Calculated properties

As measured, La4Ti3O12 (R-3) has a = 5.551, c = 26.178 Å (12R). With HSE06, we obtain for lanthanum titanium oxide (La4Ti3O12) (space group R-3, No. 148) a unit-cell edge length a of 5.545 angstrom, a lattice constant c of 26.16 angstrom, a density of 6.373 g/cm^3, an average nearest-neighbor distance of 2.012 angstrom, a min. O–1NN distance of 1.857 angstrom and a first-shell O bond distance (max.) of 2.094 angstrom. With HSE06, we obtain for Fe2HfSnO6 (space group P1) a computed E_g^dir of 2.68 eV and a computed energy gap including spin-orbit interaction of 2.58 eV.